HSE06 gives Br on O's site in amorphous TiO2 (mean over sites) (remark: this method missed its lab check; a learned potential made the glass; only 2 of 6 sites gave a value) a vertical (Franck–Condon) -1 → 0 transition level above the VBM of 2.58 eV and a vertical charge transition level below the CBM, charge -1 to 0 of 1.66 eV.